compound  symmetry  system  theory  remark  result  lab value
BiNa$_5$O$_5$  C2/m  -  r2SCAN meta-GGA  -  energy separation between the two highest valence bands 0.00 eV  -
Ca$_3$At$_2$I$_4$  P$\bar{1}$  -  HSE06+D3  -  computed energy band gap 4.53 eV  -
W(110) deposited on Al$_2$O$_3$(100) (β-gallia type)  -  -  r2SCAN+rVV10  -  interfacial spacing d 2.43 Å  -
columbite MgNb$_2$O$_6$(100) with a hexagonal Re(10$\bar{1}$1) overlayer  -  -  r2SCAN+rVV10  -  shortest interfacial contact distance 2.03 Å; interfacial dipole 1.95 eV  -
Al$_5$Rh$_6$Si  Immm  -  r2SCAN meta-GGA  -  C$_{11}$ 347 GPa; C$_{12}$ 192 GPa; C$_{13}$ 136 GPa; C$_{22}$ 245 GPa; C$_{23}$ 192 GPa; C$_{33}$ 348 GPa  -
Zr2TiNi2Pd2As4  Pm  -  HSE06 with spin–orbit coupling  -  intrinsic conductivity normalised by the relaxation time τ at 300 K 18 ×10¹⁸ per Ω m s; intrinsic conductivity normalised by the relaxation time τ at 600 K 21 ×10¹⁸ per Ω m s; intrinsic conductivity normalised by the relaxation time τ at 900 K 25 ×10¹⁸ per Ω m s  -
fluorite CaF$_2$(111)/cubic NaF(100) heterojunction  -  -  r2SCAN+rVV10 with HSE06 band edges  -  hole barrier from CaF$_2$ into NaF -0.905 eV; electron barrier from NaF into CaF$_2$ -0.249 eV  -
In7As2Sb5  R3m  +1.5% uniaxial strain along [11-20], other dimensions held  revPBE0  -  computed minimum direct energy gap 0.355 eV; E$_{strained}$ − E$_{unstrained}$ 2.021 meV per atom; uniaxial normal stress (compression negative) 1.234 GPa  -
sulvanite-type TaCu$_3$Se$_4$  P$\bar{4}$3m  -  r2SCAN+rVV10  -  magnetization M 0.00 μB/atom  -
Ti$_2$SiN  P6$_3$/mmc  -  r2SCAN, for the best-conducting or the mean polarisation  above a zero of ε1 at 1.80 eV that is too damped to count  lowest plasmon resonance energy (max-conductivity or avg. polarization) 16.32 eV  -
SrSeO3  P21/c  La on Sr's site  r2SCAN+rVV10 with HSE06 band edges  -  ε(+1/-1) − E$_v$ 3.64 eV; E$_c$ − ε(+1/-1) 2.24 eV; ε(-1/-3) − E$_v$ 4.08 eV; E$_c$ − ε(-1/-3) 1.80 eV  -
Ba$_2$NCl  R$\bar{3}$m  -  r2SCAN+rVV10  -  upper limit of the phonon spectrum 421 cm-1; maximum ω$_{LO}$(Γ) 421 cm-1; average phonon wavenumber 137 cm-1; T$_D$ derived from the average phonon frequency 262 K; largest gap in the vibrational density of states (VDOS) 0 cm-1; zero-point vibrational energy 25.4 meV per atom  -
Rb2N2F  C2/m  -  r2SCAN shifted to the HSE06 gap  -  long-wavelength refractive index 2.34; high-frequency dielectric constant 5.46; Δn (long-wavelength limit) 1.565; refractive-index anisotropy at 589 nm 2.839; E$_{onset}$ (direct absorption, α = 1/μm) 1.64 eV  -
Sr3Pt2Ga4  C2/m  -  r2SCAN meta-GGA  -  bare Drude plasma energy 3.53 eV; minimum unscreened plasma energy over polarizations 2.11 eV; lowest plasmon energy 11.91 eV; localized surface plasmon resonance quality factor −ε$_1$/ε$_2$ at 633 nm 0.17; total solar absorptance of an opaque surface 44 %; VLT (10 nm film) 32 %  -
Ta$_2$Ba$_2$O$_7$  Cmcm  (010) surface plane  r2SCAN meta-GGA  -  E$_{surf}$ 0.38 J/m2  -
W$_3$Mo  Immm  (010) in-plane biaxial strain of +1%  EAM (force field)  -  lowest optical phonon frequency at Γ (imaginary shown as negative) 130.6 cm-1  -
Cu$_2$Rb$_2$GeCl$_6$  C2/m  -  r2SCAN+rVV10  -  mean Rb Bader volume 28.8 Å^3; mean Cu Bader volume 15.1 Å^3; mean Ge Bader volume 16.3 Å^3; mean Cl Bader volume 30.9 Å^3  -
CoLa$_2$NaO$_6$  P2$_1$/c  -  r2SCAN+U  -  magnitude of e²qQ/h at the La site 46.5 MHz; highest La NQR frequency 9.72 MHz; principal component of the electric field gradient at the cobalt site 16.4 ×10²¹ V/m²; Co quadrupolar asymmetry parameter η$_Q$ 0.29; magnitude of e²qQ/h at the Co site 166 MHz; highest Co NQR frequency 35.4 MHz  -
AlYO$_3$ perovskite  -  -  r2SCAN meta-GGA  -  mean linear thermal expansivity at 100 K 2.0 ×10⁻⁶ K⁻¹; mean linear thermal expansivity at 200 K 5.0 ×10⁻⁶ K⁻¹; mean linear thermal expansivity at 300 K 6.9 ×10⁻⁶ K⁻¹; mean linear thermal expansivity at 400 K 7.8 ×10⁻⁶ K⁻¹; mean linear thermal expansivity at 500 K 8.4 ×10⁻⁶ K⁻¹; mean linear thermal expansivity at 700 K 8.9 ×10⁻⁶ K⁻¹  linear thermal expansion coefficient = 9 10⁻⁶/K (perovskite, single crystal)
CdHgAgTe$_3$  C2/m  (11$\bar{2}$) surface plane  r2SCAN+rVV10  -  E$_{surf}$ 0.25 J/m2  -
Zr$_3$GeO$_8$  I$\bar{4}$2m  point defect $\mathrm{V_{Zr}}$, defect at 4d (0, 0.5, 0.25), synthesis conditions under which it forms most readily  r2SCAN with HSE06 band edges  -  formation energy at the VBM for charge state +4 3.31 eV; formation energy at the VBM for charge state +3 3.96 eV; formation energy at the VBM for charge state +2 4.80 eV; formation energy at the VBM for charge state +1 5.53 eV; formation energy at the VBM for charge state 0 7.19 eV; formation energy at the VBM for charge state -1 8.87 eV  -
NbTl$_2$CsF$_8$  P2/m  -  r2SCAN shifted to the HSE06 gap  -  long-wavelength refractive index 1.61; high-frequency dielectric constant 2.60; refractive index n (λ = 589 nm) 1.64; Δn (long-wavelength limit) 0.043; refractive-index anisotropy at 589 nm 0.046; ν$_d$ 29  -
AlLaTeO$_6$  P$\bar{3}$1c  -  r2SCAN meta-GGA  -  basal-plane hole effective mass 4.2 m_0; hole effective mass along the c axis 4.2 m_0  -
Al$_2$MnNiAg$_4$O$_8$  P2/m  -  r2SCAN+U  the magnetic order is undecided  magnetization M 0.06 μB/atom  -